First-principles data

- SrRh₂SnSb (space group P4/nmm): r2SCAN theoretical density 8.06 g/cc, decomposition energy (negative if stable) -8 meV per atom, cohesive energy (E_coh) 4.45 eV per atom, density of states at the Fermi energy 0.72 per eV per atom
- LaAs₂P (space group Pm), conduction electrons: HSE06 + SOC max. power factor/τ (Seebeck magnitude ≥ 100 μV/K, T = 600 K) 11 ×10¹⁰ W/(m K² s)
- Hg3P2I2 (space group R-3m), (11-20) surface: r2SCAN+rVV10 (remark: perhaps lowered by a distortion) specific surface energy 0.4 J/m²
- AgCd₂AlTe₄ (space group I-42m), substitutional silicon on the aluminum site: r2SCAN+rVV10 with HSE06 band edges number of unpaired spins in charge state +1 0.00, number of unpaired spins in charge state 0 1, number of unpaired spins in charge state -1 0.00
- zinc blende InP, oxygen diffusing interstitially, charge state 0: r2SCAN energy barrier for migration in three dimensions 2.27 eV
- Ti2PtPdIn2 (space group P-6m2): r2SCAN formation energy per atom -0.6 eV per atom
- amorphous Ge₀.₄₇Te₀.₂₃Se₀.₃: r2SCAN+rVV10 (remark: a learned potential made the glass) mass per unit volume 5.11 g/cc
- Ca₂Rh₄IrB₄ (space group Fmmm): r2SCAN C44 88.9 GPa, C55 82.7 GPa, C66 82.3 GPa
- KLaS₂ (space group R-3m), vacancy on the sulfur sublattice: DD-RSH-CAM (remark: further charges may be stable) double donor level (1+/2+) above Ev 2.67 eV, double donor level (1+/2+) below Ec 1.55 eV, donor level (0/1+) above Ev 3.72 eV, donor level (0/1+) below Ec 0.50 eV
- Ti₂Ni₄P₃ (space group Pm): r2SCAN+rVV10 average volume per atom 12 Å3/atom
- BiRhSe (space group P2₁3): r2SCAN with HSE06 band edges p-type Fermi-level pinning energy relative to the valence band maximum -0.43 eV, n-type doping limit (E_CBM − EF) -0.61 eV
- PrCo₂B₂ (space group I4/mmm): HISS magnetic moment per atom 0.4 Bohr magnetons per atom [experiment: saturation moment per atom = 0.334 μB]